Calculations on PdC₆N₂H₁₈Cl₂ (C2/m, No. 12) with r2SCAN+rVV10 yield an energy above the hull (EAH) of 90 meV/atom, a cohesive energy of the solid of 3.93 eV/atom and a density of 1.83 g/cm^3.
With r2SCAN+rVV10, we obtain for CH4LiO3P (P21/c) an energy above the hull (EAH) of 27 meV/atom, a cohesive energy of the solid of 4.43 eV/atom and a density of 1.75 g/cm^3.
With r2SCAN, we obtain for CuAl₂Cr₃S₈ (R3m, No. 160) an energy above the hull (EAH) of 0.0 meV/atom, a cohesive energy of the solid of 4.33 eV/atom and a density of 3.59 g/cm^3.
Calculations on RuSiON₅H₁₂F₇ (Pc, No. 7) with r2SCAN+rVV10 yield an energy above the hull (EAH) of 44 meV/atom, a cohesive energy of the solid of 4.04 eV/atom and a density of 2.54 g/cm^3.
With r2SCAN, we obtain for Li5Ca9(BO3)7F2 (P1) an energy above the hull (EAH) of 5 meV/atom, a cohesive energy of the solid of 6.02 eV/atom and a density of 2.76 g/cm^3.
Calculations on alpha′-NaV₂O₅ with r2SCAN+U yield an energy above the hull (EAH) of 0.0 meV/atom and a density of 3.49 g/cm^3. Experiment gives NaV2O5 (α', Pmn21) a density of 3.42 g/cm³ (directly measured density).
Calculations on BiAuSe₂ (R-3m, No. 166) with r2SCAN+rVV10 yield an energy above the hull (EAH) of 152 meV/atom, a cohesive energy of the solid of 3.09 eV/atom, a density of 7.40 g/cm^3 and a formation energy with SOC of -0.060 eV/atom.
With r2SCAN+rVV10, we obtain for Nb2Br8Cl (P-1) an energy above the hull (EAH) of 73 meV/atom, a cohesive energy of the solid of 3.45 eV/atom and a density of 3.96 g/cm^3.